Calculated properties

orthorhombic ZrRuP, (2 1 0) surface plane; r2SCAN meta-GGA; DFT-r2SCAN H2O adsorption energy: -1.00 eV; DFT-r2SCAN NH3 adsorption energy: -1.25 eV; r2SCAN adsorption energy difference (H2O minus NH3): 0.253 eV
Mo2ReIr3 (Pmma, #51), (1 0 0) surface plane, slab: large; r2SCAN meta-GGA; DFT-r2SCAN H2O adsorption energy: -0.81 eV; DFT-r2SCAN NH3 adsorption energy: -1.19 eV; r2SCAN adsorption energy difference (H2O minus NH3): 0.38 eV